formula	space group	functional	result
rhombohedral Al2Fe15Nd2	R-3m, #166	DFT-PBE	cell volume V (hexagonal axes, Z = 3) 779.8 Å³
Mg2Ir2Al	Immm	SevenNet-0 (machine-learned potential)	unit-cell volume (10 atoms) 177.1 Å³; volume per atom 17.71 Å³
KTl2NbTe4	I-42m	r2SCAN+rVV10	unit-cell volume (Z = 2) 576.8 Å³
orthorhombic HfSiO4	Cmmm, #65	PET-OMat-S (machine-learned potential)	volume of the unit cell 124.1 Å³; number of atoms in the cell 12; volume per atom 10.34 Å³
ThBrCl	P-3m1	r2SCAN+rVV10	unit cell volume (6 atoms) 174.0 Å³
Rb2SeBr6	Fm-3m	DFT (r2SCAN)	volume of the unit cell 1202 Å³; number of formula units Z 4; volume per atom 33.38 Å³
tetragonal RuCo3Y2Si4	P-4m2, #115	DFT-PBEsol	unit cell volume (Z = 1) 147.8 Å³
Cu2HgSiSe2Te2	C2	DFT-PBEsol	unit cell volume (Z = 2) 393.3 Å³
monoclinic Hf3P2S3	P21/m, #11	r2SCAN+rVV10	cell volume V (Z = 2) 336.8 Å³; volume per atom 21.05 Å³
tetragonal Sc15As8	P-4m2, #115	DFT (r2SCAN)	unit cell volume 465.5 Å³; number of formula units Z 1
tetragonal Ag2PdY3	P4/mmm, #123	PET-OMat-S (machine-learned potential)	unit cell volume (Z = 1) 140.1 Å³
beta-GeBr4	-	DFT (LDA)	cell volume V (Z = 4) 612.1 Å³